InGaSSe, Zn substituting for In in a sheet, 1 in 9 by GGA-PBE (remark: doubtful) -> work function 5.85 eV
GeZrBi2Br2, sheet by GGA-PBE -> work function 4.30 eV
AgSe (F-43m), (110) surface, 8.3 Å film by GGA-PBE -> work function 5.64 eV
TaNbAsP(100) surface (#44), 5.0 Å film by GGA-PBEsol -> work function 4.71 eV